DFT results

1. triclinic C20H36I2N4NiO2 in P-1: r2SCAN+rVV10 elastic stiffness constant C45 0.1 GPa, elastic stiffness constant C46 1.1 GPa, elastic stiffness constant C56 0.1 GPa